First-principles data

When monopotassium phosphate (KH2PO4) in Fdd2 is calculated with HSE06 hybrid DFT, the unit cell volume (Z = 8) is 803.2 Å³.
When SrHfN2 in P63/mmc is calculated with r2SCAN meta-GGA, the unit cell volume is 113.4 Å³ and the number of atoms in the cell is 8.
We ran DFT (PBEsol) on Y2CH2 in I-4m2 and found that its unit cell volume is 210.2 Å³ and its number of atoms in the cell is 10.
When NaCl-type scandium monoantimonide is calculated with DFT (PBEsol), the unit cell volume is 195.1 Å³ and the number of atoms in the cell is 8.
We ran r2SCAN meta-GGA on Cu2VO3(PO4) in Cm and found that its unit cell volume is 264.2 Å³ and its number of atoms in the cell is 22.
We ran HSE06 hybrid DFT on LaSb2O4Br in P4/mmm and found that its unit cell volume is 137.6 Å³, its number of atoms in the cell is 8 and its volume per atom is 17.20 Å³.
We ran HSE06+D3 on alpha-mercuric sulfide and found that its unit cell volume is 152.6 Å³, its number of atoms in the cell is 6 and its volume per atom is 25.43 Å³.
When MgPdCuGa in F-43m is calculated with revTPSS, the unit cell volume (16 atoms) is 228.2 Å³.